Simulation summary

| compound | symmetry | theory | remark | result | experiment |
|---|---|---|---|---|---|
| Zn2In2O5 | R3m, No. 160 | r2SCAN | - | density 6.30 g/cm³; energy above competing phases 94 meV/atom; cohesive energy 4.10 eV/atom | - |
| amorphous antimony-tellurium-sulfur (6 at.% Sb, 69 at.% Te and 25 at.% S) | - | r2SCAN+rVV10 | a learned potential made the glass | density 5.155 g/cm³; Young's modulus 18.202 GPa; mean coordination 2.253; mean bond length 2.692 Å; formation energy 0.090 eV/atom | - |
| SiP2O7 | P6_3/m, No. 176 | r2SCAN | - | density 2.90 g/cm³; energy above competing phases 6 meV/atom; cohesive energy 5.61 eV/atom | SiP2O7 (AIII, monoclinic, P21/c): density 3.046 g/cm³ (single crystal, X-ray density, X-ray diffraction) |
| ScFe6Si6 | P6/mmm, No. 191 | PBEsol | - | density 5.89 g/cm³; energy above competing phases 76 meV/atom; states at Fermi level 0.70 per eV per atom | - |
| ordered In0.6Ga0.2Al0.2Sb | R3m, No. 160 | r2SCAN | - | density 5.322 g/cm³; mean distance to the nearest neighbour 2.742 Å; lattice constant a 4.521 Å; lattice constant c 55.52 Å; mean distance from the Sb site to its 4 nearest neighbours 2.772 Å | - |
| Sc3Co8Sn | P3m1, No. 156 | r2SCAN | - | density 7.28 g/cm³ | - |
| Ni2Zn3Ge | Fd-3m | r2SCAN | - | density 8.25 g/cm³; energy above competing phases 13 meV/atom; cohesive energy 3.14 eV/atom; states at Fermi level 0.32 per eV per atom | density 7.96 g/cm³ (Ni2SiZn3 type, X-ray density, X-ray diffraction) |
| Fr2CdH4 | I4/mmm, No. 139 | r2SCAN | - | density 6.215 g/cm³; mean distance to the nearest neighbour 2.350 Å; lattice constant a 4.465 Å; lattice constant c 15.08 Å; mean distance from the Cd site to its 6 nearest neighbours 2.128 Å | - |
| PbOsO3 | Fd-3m, No. 227 | r2SCAN | - | density 10.7 g/cm³ | - |
| Y5Co2Pd | I4/mcm | r2SCAN | - | density 5.90 g/cm³ | - |
| Sr3RuSb3 | P1, No. 1 | r2SCAN | - | density 5.45 g/cm³; energy above competing phases 70 meV/atom; cohesive energy 3.69 eV/atom; states at Fermi level 0.22 per eV per atom | - |
| Cu2ZnMnIn2O6 | Pc | r2SCAN+U | - | density 5.96 g/cm³; energy above competing phases 31 meV/atom | - |